Computed values

PtPdNiAl (Pmmm, orthorhombic) by r2SCAN meta-GGA → volume of the conventional unit cell (4 atoms) 53.80 Å³
Na5AlSe2S2 (P21) by PET-OMat-S (machine-learned potential) → cell volume (20 atoms) 490.8 Å³
CdFe2Sb2P6O24 (R-3) by DFT (PBE) → conventional cell volume (hexagonal axes, Z = 3) 1385 Å³
Co2MnIn (Fm-3m) by DFT-LDA → unit-cell volume 197.0 Å³, number of formula units Z 4
magnesium scandium selenide (P-42m, tetragonal) by PET-OMat-S (machine-learned potential) → conventional cell volume 209.1 Å³, number of formula units Z 1, volume per atom 29.87 Å³
ordered Zr0.5Ti0.5Zn5 (C2/m, monoclinic) by DFT (PBEsol) → volume of the unit cell 354.8 Å³, number of atoms in the cell 24
Sb2Se2S (R-3m, rhombohedral) by rev-vdW-DF2 → volume of the conventional unit cell (hexagonal axes) 392.6 Å³, number of formula units Z 3, volume per atom 26.17 Å³
Sb4Se3Te3 (C2/m, monoclinic) by DFT (PBEsol) → unit cell volume 587.7 Å³, number of formula units Z 2, volume per atom 29.39 Å³
TiTa7 (P4/mmm, tetragonal) by EAM (force field) → volume of the unit cell 143.7 Å³, number of atoms in the cell 8
LaPtI (P-3m1) by vdW-DF-cx → unit cell volume (Z = 2) 193.0 Å³
4H-silicon carbide by r2SCAN meta-GGA → volume of the unit cell (8 atoms) 82.59 Å³, volume per atom 10.32 Å³
MgZn2O3 (I-4m2, tetragonal) by rigid-ion Morse (force field) → volume of the unit cell 141.7 Å³, number of formula units Z 2, volume per atom 11.81 Å³
ordered In0.5Ga0.5N (P3m1, trigonal) by vdW-DF-C09 → unit cell volume 54.86 Å³, number of atoms in the cell 4
RhAl3 (Pm-3m, cubic) by DFT (PBE) → unit cell volume (Z = 1) 58.16 Å³
InGaS3 (P63/mmc) by r2SCAN meta-GGA → volume of the unit cell (10 atoms) 211.6 Å³
half-Heusler yttrium palladium bismuthide (F-43m, cubic) by revPBE → conventional cell volume 310.1 Å³, number of atoms in the cell 12, volume per atom 25.84 Å³
TiNb3CuGe (C2) by r2SCAN meta-GGA → cell volume V 195.6 Å³, number of atoms in the cell 12
HfZr3O8 (P-4m2, tetragonal) by SevenNet-0 (machine-learned potential) → unit-cell volume 139.5 Å³, number of formula units Z 1
MgGa4As4Se (R3m) by HSE06 hybrid DFT → unit cell volume (hexagonal axes) 708.6 Å³, number of formula units Z 3, volume per atom 23.62 Å³
Cs2HOCl (P2_1/m, monoclinic) by r²SCAN+D3(BJ)-ATM → unit cell volume (Z = 2) 279.3 Å³
Mo3Rh (Pm-3n, cubic) by r2SCAN meta-GGA → unit cell volume 122.1 Å³, number of atoms in the cell 8
Sn3Ge6C (R3m, rhombohedral) by GFN1-xTB (tight binding) → cell volume (hexagonal axes, Z = 3) 718.3 Å³
Sn3SiO5 (P-6) by r²SCAN+rVV10 → unit-cell volume (9 atoms) 149.6 Å³, volume per atom 16.62 Å³
WMo5N6 (P-3m1, trigonal) by DFT (PBE) → unit cell volume 120.8 Å³, number of atoms in the cell 12
HfNb2Zr3Zn6 (Cmm2, orthorhombic) by DFT (PBEsol) → unit cell volume 404.0 Å³, number of atoms in the cell 24
Ti3V3MoCo (R-3) by r2SCAN meta-GGA → cell volume (hexagonal axes, Z = 6) 687.7 Å³, volume per atom 14.33 Å³
trigonal selenium by LAK → volume of the conventional unit cell 94.07 Å³, number of atoms in the cell 3
Rb2HgSn (Cmcm, orthorhombic) by r2SCAN meta-GGA → conventional cell volume 670.2 Å³, number of atoms in the cell 16
CaZr3N4 (P6_3/mmc, hexagonal) by r2SCAN meta-GGA → volume of the unit cell 202.1 Å³, number of atoms in the cell 16
CaPtGe2 (Immm) by r2SCAN meta-GGA → unit cell volume (32 atoms) 629.8 Å³
ZrPt2In (P4_2/mmc, tetragonal) by PET-OMAD-S (machine-learned potential) → cell volume V (16 atoms) 288.2 Å³
LiIn2PuI6 (R3) by r²SCAN+U → unit cell volume (hexagonal axes) 1261 Å³, number of atoms in the cell 30